Computed values

## Rh(111) coating on Sr-terminated orthorhombic perovskite-type SrHfO$_3$(010)
r²SCAN+rVV10 results
spacing: 2.31 Å

## Rh(111) coating on olivine-type BeAl$_2$O$_4$(100)
r²SCAN+rVV10 results
spacing: 2.00 Å

## Co(0001) coating on zircon-type HfSiO$_4$(100)
r²SCAN+rVV10 results
spacing: 1.84 Å

## Cu(001) coating on TiO$_2$(101) (anatase type)
r²SCAN+rVV10 results
spacing: 1.76 Å

## Fe(110) coating on β-YF3-type YF$_3$(111)
r²SCAN+rVV10 results
spacing: 1.95 Å

## Rh(001) coating on bismite-type Bi$_2$O$_3$(010)
r²SCAN+rVV10 results
spacing: 1.45 Å

## Au(001) coating on rhombohedral trifluoride-type AlF$_3$(01−12)
r²SCAN+rVV10 results
spacing: 2.00 Å